First-principles data

Formula & Space group & Method & Remark & Result \\
\hline
cubic Mg4P6N12S & I-43m, no. 217 & MS1 & - & conventional cell volume (Z = 2) 569.3 Å³; volume per atom 12.38 Å³ \\
LaAsS3 & P21/m & PET-MAD-S 1.6 (machine-learned potential) & - & conventional cell volume (Z = 2) 230.1 Å³ \\
trigonal Pd3Tl3S2 & P-3m1, no. 164 & DFT-r2SCAN & - & conventional cell volume 223.7 Å³; number of atoms in the cell 8 \\
InAlO3 & Cmc21 & SevenNet-0+D3(BJ) (machine-learned potential) & - & conventional cell volume 246.7 Å³; number of formula units Z 4 \\
Cs4Ag2CuAuTe4 & Imm2 & DFT-r2SCAN & - & conventional cell volume (24 atoms) 878.0 Å³; volume per atom 36.58 Å³ \\
tetragonal Hf5Ga3 & P4/mmm, no. 123 & PET-OMat-S (machine-learned potential) & doubtful: it relaxed to a cell whose proportions differ from the given one's by over 8% & conventional cell volume 157.2 Å³; number of formula units Z 1 \\
Ba2TiRuO6 & I4/mmm & DFT-PBEsol & - & conventional cell volume (Z = 2) 250.0 Å³; volume per atom 12.50 Å³ \\
cubic Laves phase GdIr2 & - & DFT-r2SCAN & - & conventional cell volume 433.0 Å³; number of formula units Z 8 \\
In5GaAlP7 & R3m & PET-OMat-S (machine-learned potential) & - & conventional cell volume (hexagonal axes) 1041 Å³; number of atoms in the cell 42; volume per atom 24.79 Å³ \\
tetragonal Ba2BiH & P4/nmm, no. 129 & vdW-DF3-opt2 & - & conventional cell volume (Z = 2) 258.0 Å³ \\
tetragonal WO3 (tungsten(VI) oxide) & P4/nmm, no. 129 & DFT (LDA) & - & conventional cell volume (Z = 2) 109.1 Å³ \\
tetragonal Cu2B6S3 & I4_122, no. 98 & r2SCANh & - & conventional cell volume 1101 Å³; number of atoms in the cell 88 \\
trigonal RbKHgF6 & P3m1, no. 156 & DFT-r2SCAN & - & conventional cell volume 147.2 Å³; number of atoms in the cell 9 \\
tetragonal CeRu2As2 & I4/mmm, no. 139 & OFR2 & - & conventional cell volume (10 atoms) 177.5 Å³; volume per atom 17.75 Å³ \\
Mg2Hg2SeTe3 & R3m & DFT-PBEsol & doubtful: it relaxed to a cell whose proportions differ from the given one's by over 8% & conventional cell volume (hexagonal axes) 777.4 Å³; number of formula units Z 3; volume per atom 32.39 Å³ \\
monoclinic ordered Ge0.8125Si0.1875 & Cm, no. 8 & DFT-PBEsol & - & conventional cell volume (32 atoms) 714.7 Å³ \\
orthorhombic Rb2PbO3 & Pnma, no. 62 & DFT-r2SCAN & - & conventional cell volume 488.9 Å³; number of formula units Z 4 \\
monoclinic AgCuO2 & C2/m, no. 12 & DFT-r2SCAN & - & conventional cell volume 96.07 Å³; number of atoms in the cell 8 \\
trigonal SrMg2As2 & P-3m1, no. 164 & DFT-PBEsol & - & conventional cell volume (5 atoms) 123.1 Å³ \\
monoclinic Ga2AlAs3 & Cc, no. 9 & PBEsol+D3 & - & conventional cell volume (24 atoms) 543.3 Å³; volume per atom 22.64 Å³ \\
perovskite InCrO3 & - & PET-OMat-S (machine-learned potential) & not the ground state & conventional cell volume 220.9 Å³; number of formula units Z 4 \\
tetragonal KAg2PTe4 & I-42m, no. 121 & WC & - & conventional cell volume 500.0 Å³; number of formula units Z 2; volume per atom 31.25 Å³ \\
orthorhombic CsCuCdS2 & Cmme, no. 67 & DFT (LDA) & - & conventional cell volume (Z = 4) 484.1 Å³ \\
hexagonal ScTaN2 & P6_3/mmc, no. 194 & PET-OMat-S (machine-learned potential) & - & conventional cell volume (Z = 2) 87.08 Å³ \\
orthorhombic Fe3Cu & Cmcm, no. 63 & r2SCAN+rVV10 & - & conventional cell volume (Z = 4) 187.0 Å³ \\
rhombohedral InAl3BN5 & R3m, no. 160 & DFT-r2SCAN & - & conventional cell volume (hexagonal axes, 30 atoms) 315.0 Å³ \\
tetragonal FrLiHgSe2 & I-4m2, no. 119 & PET-MAD-S 1.6 (machine-learned potential) & - & conventional cell volume (10 atoms) 302.8 Å³ \\
orthorhombic BaCa2Hg4 & Immm, no. 71 & DFT-PBEsol & - & conventional cell volume (Z = 2) 397.8 Å³ \\
tetragonal Bi2S2Te & I4_1md, no. 109 & r2SCAN+D3(BJ) & - & conventional cell volume 651.4 Å³; number of formula units Z 4 \\
tetragonal ScAg2 & I4/mmm, no. 139 & MACE-MPA-0 (a learned potential that was trained on PBE), at its own relaxed structure and not DFT's & - & conventional cell volume (6 atoms) 115.1 Å³ \\
WMoO6 & P21/c & DFT-PBEsol & - & conventional cell volume (16 atoms) 212.2 Å³ \\
monoclinic Tl3ErBr6 & C2, no. 5 & r2SCAN+rVV10 & - & conventional cell volume (Z = 2) 751.8 Å³ \\